Simulation summary

WC run on CoCu3 [Pmm2] (remark: another spin order may be lower) finished: total spin moment = 1.46 μB per formula unit
HSEsol run on chalcopyrite CdGeAs2 [I-42d] finished: total spin moment = 0.00 μB/formula unit
r²SCAN run on orthorhombic NbO₃Sr [#20] finished: magnetic moment per formula unit = 0.00 μB
r²SCAN run on orthorhombic MnN₃U₂ [#71] finished: net moment = 1.6 μB/formula unit
r2SCAN+rVV10 run on tetragonal Cs₅InTe₄ [#82] finished: magnetic moment = 0.00 μB per formula unit
r2SCAN+rVV10 run on rhombohedral Au₃Cu₃Ta₂Te₈ [#160] finished: magnetic moment = 0.00 μB per formula unit
r2SCAN+rVV10 run on hexagonal Sb₃Sc₁₀Sn₃ [#189] finished: total magnetic moment = 0.00 μB per formula unit
r²SCAN run on cubic PPd₁₂Y₄ [#229] finished: total spin moment = 0.00 μB/formula unit
r2SCAN+rVV10 run on monoclinic Al₁₁K₃O₁₈ [#5] finished: total moment μ_tot = 0.00 μB per formula unit
r2SCAN+rVV10 run on tetragonal F₈PbTh [#82] finished: total spin moment per formula unit = 0.00 μB
r²SCAN run on orthorhombic CuGe₄Hf₂ [#63] finished: magnetic moment = 0.00 μB/formula unit
r2SCAN+rVV10 run on tetragonal Hg₃S₂Se₄Zn₃ [#113] finished: total spin moment = 0.00 μB/formula unit
r²SCAN run on rhombohedral CSc₅ [#166] (remark: the magnetic order is undecided) finished: M_tot per f.u. = 2.35 Bohr magnetons
r2SCAN+rVV10 run on hexagonal CsNbSe₃ [#186] finished: net magnetic moment = 0.00 μB per formula unit
r2SCAN+rVV10 run on monoclinic I₁₂LiNaRb₂Yb₄ [#12] finished: net moment per formula unit = 0.00 μB
optB88-vdW run on monoclinic MnPbSr₂Te₄ [#10] (remark: another spin order may be lower) finished: total magnetic moment = 4.99 μB/formula unit
r²SCAN run on orthorhombic B₂C₇Nb₉ [#65] finished: total spin moment = 0.00 μB per formula unit
PBE run on orthorhombic Ge₈Lu₄Mn [#25] (remark: another spin order may be lower) finished: total spin moment per formula unit = 2.46 μB
r²SCAN run on tetragonal CoFeSn₂ [#123] (remark: another spin order may be lower) finished: total moment μ_tot = 2.02 μB per formula unit
r²SCAN run on tetragonal Ni₂Sn₂Th [#129] finished: M_tot per f.u. = 0.00 Bohr magnetons
r²SCAN run on orthorhombic AsCdGaS [#31] finished: magnetic moment per formula unit = 0.00 μB
PBEsol+SOC run on cubic Ba₂RhSe₆Sr [#225] finished: magnetic moment per formula unit = 0.18 μB
r2SCAN+rVV10 run on orthorhombic BaO₅Si₂ [#62] finished: magnetic moment per formula unit = 0.00 μB
PW91 run on tetragonal As₂BaCoPd [#119] (remark: not the ground state; doubtful) finished: net magnetic moment = 1.58 μB/formula unit